Computed values

Ba2PtCu [R3m]; PBEsol+SOC; TCR at room temperature 0.34 % per K; 77 K resistivity 9.4 μΩ-cm; lowest 8 nm nanowire resistivity among the three axes at room temperature 52 μΩ-cm; current-weighted electron mean free path at room temperature 5.1 nm; τ_Drude (300 K) 12 fs; κel at room temperature from the Wiedemann–Franz relation 17 W/m·K
Mg2SnF6 [P-31m], holes; HSE06+SOC; peak thermoelectric power factor per relaxation time at room temperature for a thermopower magnitude of 100 μV/K or more 9.8 ×10¹⁰ W/(m K² s)
Ga4MgRh [No. 51]; r2SCAN; CIELAB lightness L* 83; a* -1; CIE b* -1; chroma C* 1
Ac6O12Pu [No. 148]; r2SCAN; E above hull 0.0 meV/atom; cohesive energy Ec 6.60 eV per atom; density 8.62 g/cc; formation energy per atom including spin-orbit coupling -3.541 eV per atom
S3Sn2Tl2 [No. 12]; PBEsol; average volume per atom 25.8 Å³ per atom
K2Mo3O12Th [No. 15]; HSE06; calculated energy band gap 5.04 eV
C16H14O2 [P21]; r2SCAN+rVV10; E above hull 210 meV/atom; cohesive energy Ec 5.15 eV per atom; density 1.35 g/cc
Au2InSb [No. 6]; PBEsol; density of states within about 0.4 eV of the Fermi energy 0.391 states/eV per atom
AtKMgNiO6 [No. 149]; r2SCAN+U shifted to the HSE06 gap; calculated absorption onset energy minus bandgap 0.39 eV; threshold energy for direct absorption of 10 per micrometer 2.97 eV; α_direct at λ = 589 nm 0.00 per μm; limiting efficiency of a 0.5-micrometre-thick solar cell based on the direct absorption spectrum 6.1 %
Sr2SnH8 [C2/m]; r2SCAN; optical transition energy (median) 6.737 eV
amorphous Hf64Si30Ti6 oxide; r2SCAN+rVV10 (remark: a learned potential made the glass); density 6.84 g/cc
Cd2CuGaTe4 [No. 121]; HSE06+D3 (remark: without LO-TO splitting); highest phonon wavenumber at q = 0 (without LO–TO splitting) 212 1/cm
BiCl8Co2Cs [No. 148]; r2SCAN+U+rVV10; n-type DOS effective mass 18 m_e; conduction band effective density of states Nc at room temperature 1.9e+21 per cm³; energy of the next same-spin conduction band above the lowest conduction band 0.18 eV; hole eff. mass 18 m_e; effective hole mass for density of states calculations 17 m_e; effective density of states at the valence band edge at room temperature 1.8e+21 per cm³
CoF8HfNa2 [No. 65]; HSE06; calculated energy band gap 5.03 eV
BaGa2O4 [No. 182]; r2SCAN shifted to the HSE06 gap; refractive index extrapolated to infinite wavelength 1.75; clamped-ion dielectric permittivity ε(∞) 3.06; optical constant n at 589 nm 1.77; Δn(λ → ∞) 0.023; Δn at 589 nm 0.025; Abbe value 41
F5OV2 [No. 1]; r2SCAN+U; enthalpy of formation -3.04 eV per atom